Calculated properties

[HSE06] GaGe2NaO6 clinopyroxene: calculated direct band gap = 5.00 eV, bandgap calculated with spin–orbit coupling (SOC) = 4.83 eV, D_calc = 4.81 g/cc, energy relative to competing phases = 6 meV atom⁻¹
[HSE06] Al2Mg2S2Se3 (space group P-3m1): calculated direct band gap = 2.39 eV, bandgap calculated with spin–orbit coupling (SOC) = 2.25 eV, calculated direct gap E_g,dir with spin-orbit coupling included = 2.25 eV
[rVV10] delafossite CuInO2 (space group R-3m): calculated direct band gap = 0.51 eV
[QSGW with the vertex] ZnAs (space group Pbca), on the r2SCAN structure: calculated direct band gap = 1.38 eV